Within r2SCAN+U with independent particles and r2SCAN+U's gap, where absorption reaches 1 per μm, Ti2O3 (Ibca) (remark: 0.37 eV above the gap) is found to have a photon energy at which absorption reaches 1 per μm of 1.02 eV.